DFT results

## NbFe6Al5 (Immm)
r2SCAN results
unit cell volume (Z = 2): 307.4 Å³
volume per atom: 12.81 Å³

## ScBN2 (P-6m2)
rev-vdW-DF2 results
cell volume: 56.64 Å³
number of formula units Z: 1

## Ga3AlAs4 (Fmm2)
PET-OMat-S (machine-learned potential) results
unit cell volume: 760.1 Å³
number of atoms in the cell: 32
volume per atom: 23.75 Å³

## Sc2Ti2BiSb (I4mm)
PBEsol results
unit cell volume (Z = 2): 250.4 Å³

## CdGe2Cl6 (P-3m1)
optB88-vdW results
unit cell volume: 231.2 Å³
number of atoms in the cell: 9

## Ge3SiO8 (C2)
PBE results
conventional cell volume: 373.5 Å³
number of atoms in the cell: 24

## platinum silicide (PtSi) (P63/mmc)
OFR2 results
conventional cell volume: 62.91 Å³
number of formula units Z: 2

## Cs2YTa2O8 (P4/mmm)
PBE results
unit cell volume: 231.3 Å³
number of formula units Z: 1

## Ni4AuAl3 (P4/mmm)
PBEsol results
volume of the unit cell: 98.25 Å³
number of atoms in the cell: 8

## rubidium ozonide (RbO3) (P21)
LDA results
cell volume V: 123.4 Å³
number of atoms in the cell: 8

## NaCl (P63/mmc)
r2SCAN results
unit cell volume: 107.6 Å³
number of atoms in the cell: 4

## Zn(OH)2·H2O (Pc)
r2SCAN results
unit cell volume: 127.5 Å³
number of formula units Z: 2